Computed values

Calculations on a vacancy of Si next to interstitial O in beta-Si3N4 (space group P63/m) with HSE06 (remark: v_Si–O_i(-2) can rearrange into a lower defect; v_Si–O_i can rearrange into a lower defect) yield a M_tot (q = -2) of 0 Bohr magnetons.
Calculations on interstitial H next to interstitial H in HfO2 (space group Pca21) with HSE06 yield a M_tot (q = +2) of 0 Bohr magnetons, a M_tot (q = 0) of 0 Bohr magnetons and a M_tot (q = -2) of 0 Bohr magnetons.
Calculations on the Mg(Hf)–Mg(Hf) center in HfZrO₄ (space group Pc, No. 7) (ordered mixed crystal) with HSE06 (remark: Mg_Hf–Mg_Hf(-4) can rearrange into a lower defect; Mg_Hf–Mg_Hf(-4) may not be converged) yield a M_tot (q = -4) of 0 Bohr magnetons.
With HSE06, we obtain for S on As's site next to a vacancy of As in CuAu-I ordered InGaAs2 (space group P-4m2) (an ordered alloy) a M_tot (q = +2) of 0 Bohr magnetons and a M_tot (q = 0) of 0 Bohr magnetons.
With HSE06, we obtain for the B(Ge)–B(Ge) center in zinc-blende SiGe (ordered mixed crystal) a M_tot (q = -2) of 0 Bohr magnetons.
Calculations on the point defect Hᵢ in cubic Sc₂O₃ with HSE06 yield a M_tot (q = +1) of 0 Bohr magnetons and a M_tot (q = -1) of 0 Bohr magnetons.
Calculations on the S(N)–Hf(Al) center in AlN with HSE06 yield a M_tot (q = +2) of 0 Bohr magnetons, a M_tot (q = +1) of 1 Bohr magnetons and a M_tot (q = 0) of 2 Bohr magnetons.
With HSE06, we obtain for the Al(La)–Al(La) center in A-type La₂O₃ a M_tot (q = 0) of 0 Bohr magnetons.
Calculations on the Zn(Si)–Ge(Si) center in Si with HSE06 (remark: another spin is within 0.1 eV) yield a M_tot (q = +1) of 3 Bohr magnetons and a M_tot (q = 0) of 2 Bohr magnetons.
With HSE06, we obtain for the Liᵢ–B(Ga) center in GaAs a M_tot (q = +1) of 0 Bohr magnetons.
With HSE06, we obtain for the V(O)–C(O) center in β-Ga₂O₃ (remark: the host may rearrange around C_O–v_O(+4)) a M_tot (q = +4) of 0 Bohr magnetons.
With HSE06, we obtain for the Ta(Mo)–Se(S) center in 2H-MoS₂ a M_tot (q = -1) of 0 Bohr magnetons.
With HSE06, we obtain for the C(Si)–C(Si) center in 3C-SiC (space group F4̄3m, No. 216) a M_tot (q = +2) of 0 Bohr magnetons, a M_tot (q = +1) of 1 Bohr magnetons and a M_tot (q = 0) of 0 Bohr magnetons.
With HSE06, we obtain for Mg on In's site next to Sn on In's site in zinc-blende InP (space group F-43m) a M_tot (q = 0) of 0 Bohr magnetons.
With HSE06, we obtain for Cd on Ga's site next to Cd on Ga's site in wurtzite GaN (space group P63mc) (remark: another spin is within 0.1 eV) a M_tot (q = +1) of 3 Bohr magnetons.
With HSE06, we obtain for the V(Se)–N(Se) center in ZnSe a M_tot (q = +1) of 0 Bohr magnetons and a M_tot (q = -1) of 0 Bohr magnetons.
With HSE06, we obtain for the V(O)–In(Sn) center in alpha-SnO a M_tot (q = +1) of 0 Bohr magnetons and a M_tot (q = -1) of 0 Bohr magnetons.
Calculations on the Si(Zr)–La(Zr) center in monoclinic ZrO₂ (space group P2₁/c, No. 14) with HSE06 (remark: the host may rearrange around La_Zr–Si_Zr(+2)) yield a M_tot (q = +2) of 3 Bohr magnetons.
Calculations on the V(Al)–Ga(Al) center in theta-Al₂O₃ (space group C2/m, No. 12) with HSE06 (remark: another spin is within 0.1 eV) yield a M_tot (q = 0) of 3 Bohr magnetons.
Calculations on the Liᵢ–C(Ge) center in Ge with HSE06 yield a M_tot (q = +1) of 0 Bohr magnetons.
Calculations on the V(In)–Al(Ga) center in monoclinic InGaZnO₄ (space group P2/m, No. 10) (ordered mixed crystal) with HSE06 (remark: the host may rearrange around Al_Ga–v_In(0); Al_Ga–v_In can rearrange into a lower defect) yield a M_tot (q = 0) of 1 Bohr magnetons.
With HSE06, we obtain for a vacancy of Ca next to interstitial H in CaF2 (space group Fm-3m) a M_tot (q = 0) of 1 Bohr magnetons and a M_tot (q = -1) of 0 Bohr magnetons.